{"compound": "BaZnO₂", "space_group": "P3₁21, trigonal", "system": "Al on the Zn site (Al_Zn)", "method": "HSE06 hybrid DFT", "remark": "further charges may be stable", "trap level Et − Ev (+1/0) [eV]": 3.91, "trap depth Ec − Et (+1/0) [eV]": 0.03}
{"compound": "TbHoSi2O7", "space_group": "C2", "method": "HSE06 hybrid DFT", "remark": "4f levels left out", "computed bandgap energy [eV]": 6.5}
{"compound": "CoGe (011)", "space_group": "Pnma, orthorhombic", "system": "Ge termination above Co", "method": "r2SCAN meta-GGA", "work function [eV]": 4.5}
{"compound": "La2Ag3Ga5", "space_group": "Ibam", "method": "r2SCAN meta-GGA", "hyperbolic window width [eV]": 0.00, "mean ε2 over 800–2500 nm (interband only, no Drude term)": 37}